DFT results

orthorhombic ordered YIn0.5Al0.5 (Amm2, No. 38) | r2SCAN meta-GGA | spectral width of the indefinite-permittivity range 0.00 eV | average imaginary part of the interband relative permittivity (800–2500 nm) 24